Calculated properties

Ho$_{6}$WO$_{12}$ [R-3, No. 148]
functional: r²SCAN
vibrational free energy (50 K): 61 meV/atom
vibrational free energy (100 K): 59 meV/atom
vibrational free energy (200 K): 48 meV/atom
vibrational free energy (298 K): 29 meV/atom
vibrational free energy (600 K): -65 meV/atom
vibrational free energy (1000 K): -246 meV/atom

Tm(OH)$_{2}$Cl [Pnma, No. 62]
functional: r2SCAN+rVV10
vibrational free energy (50 K): 139 meV/atom
vibrational free energy (100 K): 138 meV/atom
vibrational free energy (200 K): 129 meV/atom
vibrational free energy (298 K): 114 meV/atom
vibrational free energy (600 K): 37 meV/atom
vibrational free energy (1000 K): -114 meV/atom

Sr$_{3}$SnN [Pm-3m, No. 221]
functional: r2SCAN+rVV10
vibrational free energy (50 K): 25 meV/atom
vibrational free energy (100 K): 19 meV/atom
vibrational free energy (200 K): -7 meV/atom
vibrational free energy (298 K): -43 meV/atom
vibrational free energy (600 K): -198 meV/atom
vibrational free energy (1000 K): -463 meV/atom

CuPt-ordered InGaAs2 [R3m]
functional: r2SCAN+rVV10
vibrational free energy (50 K): 29 meV/atom
vibrational free energy (100 K): 24 meV/atom
vibrational free energy (200 K): 3 meV/atom
vibrational free energy (298 K): -29 meV/atom
vibrational free energy (600 K): -171 meV/atom
vibrational free energy (1000 K): -418 meV/atom

RbAuF6 [R-3]
functional: r²SCAN
vibrational free energy (50 K): 49 meV/atom
vibrational free energy (100 K): 44 meV/atom
vibrational free energy (200 K): 26 meV/atom
vibrational free energy (298 K): -1 meV/atom
vibrational free energy (600 K): -123 meV/atom
vibrational free energy (1000 K): -342 meV/atom

Ba$_{2}$TaN$_{3}$ [C2/c, No. 15]
functional: r²SCAN
vibrational free energy (50 K): 51 meV/atom
vibrational free energy (100 K): 47 meV/atom
vibrational free energy (200 K): 30 meV/atom
vibrational free energy (298 K): 4 meV/atom
vibrational free energy (600 K): -114 meV/atom
vibrational free energy (1000 K): -328 meV/atom

FeSeS [Pmn21]
functional: r²SCAN
vibrational free energy (50 K): 50 meV/atom
vibrational free energy (100 K): 49 meV/atom
vibrational free energy (200 K): 39 meV/atom
vibrational free energy (298 K): 21 meV/atom
vibrational free energy (600 K): -75 meV/atom
vibrational free energy (1000 K): -260 meV/atom

Tl2BeBr4 [P21/m]
functional: r2SCAN+rVV10
vibrational free energy (50 K): 21 meV/atom
vibrational free energy (100 K): 11 meV/atom
vibrational free energy (200 K): -23 meV/atom
vibrational free energy (298 K): -69 meV/atom
vibrational free energy (600 K): -251 meV/atom
vibrational free energy (1000 K): -552 meV/atom

cobalt iodate [P2$_{1}$, No. 4]
functional: r²SCAN
vibrational free energy (50 K): 62 meV/atom
vibrational free energy (100 K): 59 meV/atom
vibrational free energy (200 K): 47 meV/atom
vibrational free energy (298 K): 27 meV/atom
vibrational free energy (600 K): -72 meV/atom
vibrational free energy (1000 K): -259 meV/atom

Ba2SnS3F2 [Pnma]
functional: r²SCAN
vibrational free energy (50 K): 33 meV/atom
vibrational free energy (100 K): 29 meV/atom
vibrational free energy (200 K): 9 meV/atom
vibrational free energy (298 K): -21 meV/atom
vibrational free energy (600 K): -154 meV/atom
vibrational free energy (1000 K): -391 meV/atom

α-zinc pyrovanadate
functional: r²SCAN
vibrational free energy (50 K): 71 meV/atom
vibrational free energy (100 K): 69 meV/atom
vibrational free energy (200 K): 58 meV/atom
vibrational free energy (298 K): 41 meV/atom
vibrational free energy (600 K): -49 meV/atom
vibrational free energy (1000 K): -223 meV/atom

ZrRuSb [F-43m]
functional: r²SCAN
vibrational free energy (50 K): 25 meV/atom
vibrational free energy (100 K): 21 meV/atom
vibrational free energy (200 K): -1 meV/atom
vibrational free energy (298 K): -34 meV/atom
vibrational free energy (600 K): -179 meV/atom
vibrational free energy (1000 K): -431 meV/atom

Ir$_{4}$Si$_{5}$ [P2$_{1}$/m, No. 11]
functional: r²SCAN
vibrational free energy (50 K): 47 meV/atom
vibrational free energy (100 K): 44 meV/atom
vibrational free energy (200 K): 31 meV/atom
vibrational free energy (298 K): 8 meV/atom
vibrational free energy (600 K): -100 meV/atom
vibrational free energy (1000 K): -302 meV/atom

Sr$_{2}$AuP [P2$_{1}$/m, No. 11]
functional: r2SCAN+rVV10
vibrational free energy (50 K): 21 meV/atom
vibrational free energy (100 K): 14 meV/atom
vibrational free energy (200 K): -13 meV/atom
vibrational free energy (298 K): -52 meV/atom
vibrational free energy (600 K): -215 meV/atom
vibrational free energy (1000 K): -490 meV/atom

Hf3Cu4Ge2 [P-62m]
functional: r²SCAN
vibrational free energy (50 K): 29 meV/atom
vibrational free energy (100 K): 26 meV/atom
vibrational free energy (200 K): 6 meV/atom
vibrational free energy (298 K): -24 meV/atom
vibrational free energy (600 K): -160 meV/atom
vibrational free energy (1000 K): -400 meV/atom

CuZn$_{2}$GaS$_{4}$ [I-42m, No. 121]
functional: r²SCAN
vibrational free energy (50 K): 40 meV/atom
vibrational free energy (100 K): 37 meV/atom
vibrational free energy (200 K): 21 meV/atom
vibrational free energy (298 K): -5 meV/atom
vibrational free energy (600 K): -125 meV/atom
vibrational free energy (1000 K): -342 meV/atom

BaCl$_{2}$·H$_{2}$O [Pnma, No. 62]
functional: r²SCAN
vibrational free energy (50 K): 122 meV/atom
vibrational free energy (100 K): 119 meV/atom
vibrational free energy (200 K): 102 meV/atom
vibrational free energy (298 K): 77 meV/atom
vibrational free energy (600 K): -36 meV/atom
vibrational free energy (1000 K): -234 meV/atom

Zn$_{2}$GeSe$_{4}$ [I-42m, No. 121]
functional: r²SCAN
vibrational free energy (50 K): 28 meV/atom
vibrational free energy (100 K): 24 meV/atom
vibrational free energy (200 K): 2 meV/atom
vibrational free energy (298 K): -30 meV/atom
vibrational free energy (600 K): -173 meV/atom
vibrational free energy (1000 K): -422 meV/atom

caesium niobate [P2$_{1}$/c, No. 14]
functional: r²SCAN
vibrational free energy (50 K): 57 meV/atom
vibrational free energy (100 K): 53 meV/atom
vibrational free energy (200 K): 38 meV/atom
vibrational free energy (298 K): 14 meV/atom
vibrational free energy (600 K): -96 meV/atom
vibrational free energy (1000 K): -298 meV/atom

Hf$_{4}$AlC$_{3}$ [P6$_{3}$/mmc, No. 194]
functional: r²SCAN
vibrational free energy (50 K): 59 meV/atom
vibrational free energy (100 K): 57 meV/atom
vibrational free energy (200 K): 45 meV/atom
vibrational free energy (298 K): 26 meV/atom
vibrational free energy (600 K): -73 meV/atom
vibrational free energy (1000 K): -259 meV/atom

BaYGe$_{4}$N$_{7}$ [P6$_{3}$mc, No. 186]
functional: r²SCAN
vibrational free energy (50 K): 73 meV/atom
vibrational free energy (100 K): 72 meV/atom
vibrational free energy (200 K): 63 meV/atom
vibrational free energy (298 K): 47 meV/atom
vibrational free energy (600 K): -37 meV/atom
vibrational free energy (1000 K): -203 meV/atom

LiSrAs [Pnma]
functional: r²SCAN
vibrational free energy (50 K): 33 meV/atom
vibrational free energy (100 K): 29 meV/atom
vibrational free energy (200 K): 10 meV/atom
vibrational free energy (298 K): -19 meV/atom
vibrational free energy (600 K): -152 meV/atom
vibrational free energy (1000 K): -388 meV/atom

HfMoSi [Pnma, No. 62]
functional: r²SCAN
vibrational free energy (50 K): 42 meV/atom
vibrational free energy (100 K): 40 meV/atom
vibrational free energy (200 K): 26 meV/atom
vibrational free energy (298 K): 3 meV/atom
vibrational free energy (600 K): -110 meV/atom
vibrational free energy (1000 K): -318 meV/atom

Li$_{3}$Ga(BO$_{3}$)$_{2}$ [P-1, No. 2]
functional: r²SCAN
vibrational free energy (50 K): 99 meV/atom
vibrational free energy (100 K): 98 meV/atom
vibrational free energy (200 K): 92 meV/atom
vibrational free energy (298 K): 81 meV/atom
vibrational free energy (600 K): 16 meV/atom
vibrational free energy (1000 K): -121 meV/atom